With DFT (r2SCAN), we obtain for Sc2PdCu (Fm-3m) a states at the Fermi level per eV per atom of its element (Sc 3d) of 0.78, a states at the Fermi level per eV per atom of its element (Pd 4d) of 0.19 and a states at the Fermi level per eV per atom of its element (Cu 3d) of 0.12. With DFT (r2SCAN), we obtain for PtNi$_8$V$_2$ (C2/m) a states at the Fermi level per eV per atom of its element (V 3d) of 1.02, a states at the Fermi level per eV per atom of its element (Ni 3d) of 0.88 and a states at the Fermi level per eV per atom of its element (Pt 5d) of 0.43. With DFT (r2SCAN), we obtain for Ir$_2$NiV (R-3m) a states at the Fermi level per eV per atom of its element (V 3d) of 0.58, a states at the Fermi level per eV per atom of its element (Ni 3d) of 0.81 and a states at the Fermi level per eV per atom of its element (Ir 5d) of 0.39. Calculations on CoFeY$_2$ (R3m) with r²SCAN+rVV10 yield a states at the Fermi level per eV per atom of its element (Y 4d) of 0.44, a states at the Fermi level per eV per atom of its element (Fe 3d) of 0.33 and a states at the Fermi level per eV per atom of its element (Co 3d) of 0.20. With DFT (r2SCAN), we obtain for Ir$_2$RuTi (P4/mmm) a states at the Fermi level per eV per atom of its element (Ti 3d) of 0.76, a states at the Fermi level per eV per atom of its element (Ru 4d) of 1.18 and a states at the Fermi level per eV per atom of its element (Ir 5d) of 0.74. With DFT (r2SCAN), we obtain for Zr4CoGa12 (Im-3m) a states at the Fermi level per eV per atom of its element (Zr 4d) of 0.68, a states at the Fermi level per eV per atom of its element (Co 3d) of 0.72, a states at the Fermi level per eV per atom of its element (Ga 4s) of 0.068 and a states at the Fermi level per eV per atom of its element (Ga 4p) of 0.16. Calculations on CoTa$_2$P (P2$_1$/m) with DFT (r2SCAN) yield a states at the Fermi level per eV per atom of its element (Ta 5d) of 0.46, a states at the Fermi level per eV per atom of its element (Co 3d) of 0.74 and a states at the Fermi level per eV per atom of its element (P 3p) of 0.076. With DFT (r2SCAN), we obtain for In$_4$PtPdSr$_2$ (Amm2) a states at the Fermi level per eV per atom of its element (Sr 4d) of 0.34, a states at the Fermi level per eV per atom of its element (Pd 4d) of 0.15, a states at the Fermi level per eV per atom of its element (Pt 5d) of 0.20, a states at the Fermi level per eV per atom of its element (In 5s) of 0.061 and a states at the Fermi level per eV per atom of its element (In 5p) of 0.44. With DFT (r2SCAN), we obtain for MoSc$_3$C$_3$ (Cmcm) a states at the Fermi level per eV per atom of its element (Sc 3d) of 0.67, a states at the Fermi level per eV per atom of its element (Mo 4d) of 0.75 and a states at the Fermi level per eV per atom of its element (C 2p) of 0.16. With DFT (r2SCAN), we obtain for CuPd$_6$Mo (P4/mmm) a states at the Fermi level per eV per atom of its element (Mo 4d) of 1.27, a states at the Fermi level per eV per atom of its element (Pd 4d) of 0.50 and a states at the Fermi level per eV per atom of its element (Cu 3d) of 0.35. With DFT (r2SCAN), we obtain for NiSnAs (P21/c) a states at the Fermi level per eV per atom of its element (Ni 3d) of 0.19, a states at the Fermi level per eV per atom of its element (Sn 5s) of 0.031, a states at the Fermi level per eV per atom of its element (Sn 5p) of 0.11, a states at the Fermi level per eV per atom of its element (As 4s) of 0.014 and a states at the Fermi level per eV per atom of its element (As 4p) of 0.20. With DFT (r2SCAN), we obtain for gadolinium disilicide (I4$_1$/amd) a states at the Fermi level per eV per atom of its element (Gd 5d) of 0.46, a states at the Fermi level per eV per atom of its element (Gd 4f) of 0.11 and a states at the Fermi level per eV per atom of its element (Si 3p) of 0.23. With DFT (r2SCAN), we obtain for InTiS2 (R-3m) a states at the Fermi level per eV per atom of its element (In 5s) of 0.14, a states at the Fermi level per eV per atom of its element (In 5p) of 0.35, a states at the Fermi level per eV per atom of its element (Ti 3d) of 1.32 and a states at the Fermi level per eV per atom of its element (S 3p) of 0.11. Calculations on Sr2Pt7AlAs3 (I-4m2) with DFT (r2SCAN) yield a states at the Fermi level per eV per atom of its element (Sr 4d) of 0.15, a states at the Fermi level per eV per atom of its element (Pt 5d) of 0.35, a states at the Fermi level per eV per atom of its element (Al 3p) of 0.082, a states at the Fermi level per eV per atom of its element (As 4s) of 0.030 and a states at the Fermi level per eV per atom of its element (As 4p) of 0.34. Calculations on La6RhZn5 (Immm) with DFT (r2SCAN) yield a states at the Fermi level per eV per atom of its element (La 5d) of 0.92, a states at the Fermi level per eV per atom of its element (La 4f) of 0.12, a states at the Fermi level per eV per atom of its element (Rh 4d) of 0.27 and a states at the Fermi level per eV per atom of its element (Zn 3d) of 0.013. With r²SCAN+rVV10, we obtain for Y$_4$LaSe$_6$ (Cmcm) a states at the Fermi level per eV per atom of its element (La 5d) of 0.25, a states at the Fermi level per eV per atom of its element (La 4f) of 0.12, a states at the Fermi level per eV per atom of its element (Y 4d) of 0.68 and a states at the Fermi level per eV per atom of its element (Se 4p) of 0.056. Calculations on Pt$_4$Ni$_3$ (R3) with DFT (r2SCAN) yield a states at the Fermi level per eV per atom of its element (Ni 3d) of 1.12 and a states at the Fermi level per eV per atom of its element (Pt 5d) of 0.73. Calculations on Al$_4$Ga$_2$Ba$_3$ (C2/m) with DFT (r2SCAN) yield a states at the Fermi level per eV per atom of its element (Ba 5d) of 0.67, a states at the Fermi level per eV per atom of its element (Ga 4s) of 0.026, a states at the Fermi level per eV per atom of its element (Ga 4p) of 0.34 and a states at the Fermi level per eV per atom of its element (Al 3p) of 0.41. Calculations on IrCoSrAs$_2$ (I-4m2) with DFT (r2SCAN) yield a states at the Fermi level per eV per atom of its element (Sr 4d) of 0.36, a states at the Fermi level per eV per atom of its element (Co 3d) of 0.59, a states at the Fermi level per eV per atom of its element (Ir 5d) of 0.43, a states at the Fermi level per eV per atom of its element (As 4s) of 0.021 and a states at the Fermi level per eV per atom of its element (As 4p) of 0.27. Calculations on BaAgAuSb2 (P4/nmm) with r²SCAN+rVV10 yield a states at the Fermi level per eV per atom of its element (Ba 5d) of 0.22, a states at the Fermi level per eV per atom of its element (Ag 4d) of 0.094, a states at the Fermi level per eV per atom of its element (Au 5d) of 0.16, a states at the Fermi level per eV per atom of its element (Sb 5s) of 0.033 and a states at the Fermi level per eV per atom of its element (Sb 5p) of 0.57. Calculations on Cr$_6$MgP$_4$ (P-6m2) with DFT (r2SCAN) yield a states at the Fermi level per eV per atom of its element (Cr 3d) of 0.69 and a states at the Fermi level per eV per atom of its element (P 3p) of 0.12. With DFT (r2SCAN), we obtain for ZnRhLa$_4$ (F-43m) a states at the Fermi level per eV per atom of its element (La 5d) of 0.84, a states at the Fermi level per eV per atom of its element (La 4f) of 0.080, a states at the Fermi level per eV per atom of its element (Rh 4d) of 0.21 and a states at the Fermi level per eV per atom of its element (Zn 3d) of 0.007. Calculations on SrMg8Al4 (I4/mmm) with DFT (r2SCAN) yield a states at the Fermi level per eV per atom of its element (Sr 4d) of 0.57 and a states at the Fermi level per eV per atom of its element (Al 3p) of 0.41. With DFT (r2SCAN), we obtain for InZnPdHf (F-43m) a states at the Fermi level per eV per atom of its element (Hf 5d) of 0.62, a states at the Fermi level per eV per atom of its element (Pd 4d) of 0.15, a states at the Fermi level per eV per atom of its element (Zn 3d) of 0.009, a states at the Fermi level per eV per atom of its element (In 5s) of 0.027 and a states at the Fermi level per eV per atom of its element (In 5p) of 0.19.